[DFT-r2SCAN] VCu3Zn2 [P4/mmm]: cohesive energy E_c = 3.26 eV/atom, D(E_F) = 0.44 per eV per atom, bare electronic specific heat coefficient γ = 6.24 mJ/(mol K²), density = 8.21 g/cm³
[PBEsol+DMFT] Y2IrPd3 [R-3m]: linear specific heat coefficient γ = 10.248 mJ/(mol K²)
[PBEsol+DMFT] WVSe3Te [P3m1]: linear specific heat coefficient γ = 20.064 mJ/(mol K²)
[DFT-r2SCAN] CuScOTe [P4/nmm]: S_vib(50 K) = 16.8 J/(mol K), S_vib(100 K) = 46.8 J/(mol K), S_vib(200 K) = 94.4 J/(mol K), S_vib(298 K) = 128.4 J/(mol K), S_vib(600 K) = 193.6 J/(mol K), S_vib(1000 K) = 243.6 J/(mol K)
[PET-OMAD-S (machine-learned potential)] HfSSe [Pnma]: wavenumber of the lowest-lying optical phonon at the Brillouin zone centre (negative if imaginary) = 60.50 cm⁻¹, mean coefficient of linear thermal expansion at room temperature = 10.23 ppm/°C, mode-averaged Grüneisen parameter at room temperature = 1.301, C_P(T = 300 K) = 70.80 J/(mol K), entropy at 298.15 K = 100.80 J/(mol K)
[DFT-r2SCAN] Sc4Ru3Ir [Im-3m]: mean coefficient of linear thermal expansion at room temperature = 8.406 ppm/°C, mode-averaged Grüneisen parameter at room temperature = 1.678, C_P(T = 300 K) = 191.84 J/(mol K), entropy at 298.15 K = 248.88 J/(mol K)
[DFT-r2SCAN] Y3Ag5 [P-62m]: distance to the convex hull = 70 meV atom⁻¹, cohesive energy E_c = 3.59 eV/atom, D(E_F) = 0.58 per eV per atom, bare electronic specific heat coefficient γ = 10.96 mJ/(mol K²), density = 7.33 g/cm³
[PBEsol+DMFT] SrRhAl4Si2 [P4/mmm]: linear specific heat coefficient γ = 3.840 mJ/(mol K²)
[DFT-r2SCAN] LiAsF6·H2O [Imma]: Cv (T = 50 K) = 40 J/(mol K), Cv (T = 100 K) = 84 J/(mol K), Cv (T = 200 K) = 152 J/(mol K), Cv (T = 298 K) = 190 J/(mol K), Cv (T = 600 K) = 233 J/(mol K), Cv (T = 1000 K) = 250 J/(mol K)
[DFT-r2SCAN] MgNi3B2 [P6422]: S_vib(50 K) = 3.6 J/(mol K), S_vib(100 K) = 23.4 J/(mol K), S_vib(200 K) = 73.2 J/(mol K), S_vib(298 K) = 116.4 J/(mol K), S_vib(600 K) = 208.2 J/(mol K), S_vib(1000 K) = 281.4 J/(mol K)
[DFT-r2SCAN] Sc4AgIn [C2/m]: distance to the convex hull = 67 meV atom⁻¹, cohesive energy E_c = 3.84 eV/atom, D(E_F) = 0.48 per eV per atom, bare electronic specific heat coefficient γ = 6.78 mJ/(mol K²), density = 4.97 g/cm³
[DFT-r2SCAN] Ca2AgAu7 [P-4m2]: distance to the convex hull = 61 meV atom⁻¹, cohesive energy E_c = 3.55 eV/atom, D(E_F) = 0.40 per eV per atom, bare electronic specific heat coefficient γ = 9.4 mJ/(mol K²), density = 12.27 g/cm³, E_form (SOC) = -0.455 eV/atom
[DFT-r2SCAN] Nb3S5 [P1]: distance to the convex hull = 0.0 meV atom⁻¹, cohesive energy E_c = 5.57 eV/atom, D(E_F) = 0.09 per eV per atom, bare electronic specific heat coefficient γ = 1.60 mJ/(mol K²), density = 4.95 g/cm³
[DFT-r2SCAN] Rh2SbTe3 [Pm]: distance to the convex hull = 22 meV atom⁻¹, cohesive energy E_c = 3.86 eV/atom, D(E_F) = 0.46 per eV per atom, bare electronic specific heat coefficient γ = 6.42 mJ/(mol K²), density = 8.31 g/cm³, E_form (SOC) = -0.482 eV/atom
[PET-OMAD-S (machine-learned potential)] TiRuIrIn [F-43m]: wavenumber of the lowest-lying optical phonon at the Brillouin zone centre (negative if imaginary) = 179.6 cm⁻¹, mean coefficient of linear thermal expansion at room temperature = 7.734 ppm/°C, mode-averaged Grüneisen parameter at room temperature = 1.949, C_P(T = 300 K) = 94.76 J/(mol K), entropy at 298.15 K = 124.88 J/(mol K)
[r2SCAN, harmonic] CoB [Pnma]: upper bound over lower bound of the lowest forbidden phonon frequency range (DFT-r2SCAN, 1 if there is none) = 1.31, zero-point energy (ZPE) calculated with r2SCAN = 77.7 meV atom⁻¹, harmonic vibrational entropy at 298 K from r2SCAN = 29.6 J/(mol K); vs lab value: standard entropy = 30.6 J/(mol K) (298 K)